Pd7Te3 [C2/m], (11-2) surface
functional: r2SCAN
WF: 4.72 eV

K2AcNp3O12 [R-3m]
functional: r2SCAN
formation energy from the elements: -2.93 eV per atom

Ta7Co6 [R-3m]
functional: r2SCAN
resistivity–mean free path product along the worst axis: 19.6 ×10⁻¹⁶ Ω m²
spin polarisation of the current: -2 %

Ba₂Ca₂OSe₂F₂ [I4/mmm]
functional: r2SCAN
Ba-site V_zz: 5.91 ×10²¹ V/m²
asymmetry parameter of the electric field gradient at Ba: 0.00
Ba quadrupolar coupling magnitude: 33.7 MHz
highest ν_NQR(Ba): 16.9 MHz
Ca-site V_zz: -7.34 ×10²¹ V/m²
asymmetry parameter of the electric field gradient at Ca: 0.02

YMn₂Sn₂ [I4/mmm], same cell size and shape as YMn₂Ge₂
functional: PBEsol
lowest zone-center optical phonon frequency (negative if imaginary): 77.56 cm⁻¹

BaSr₂CaSb₂O [I4mm], at T = 300 K
functional: r²SCAN+rVV10
median group velocity v_g of the heat carriers in the direction of maximum thermal conductivity: 1.7 km s⁻¹
median lifetime of the phonons responsible for heat conduction along the easiest heat-flow direction: 8.9 ps

Sr₄SiAs₄ [P4̄3n]
functional: r²SCAN+rVV10
formation energy from the elements: -1.24 eV per atom

V₂Sn₃Te₁₀ [C2/m]
functional: PBEsol+DMFT
largest local d moment surviving at long times in the paramagnet: 1.105 μ_B
largest instantaneous d-shell magnetic moment: 2.176 μ_B
quasi-particle mass in units of the bare band mass: 1.553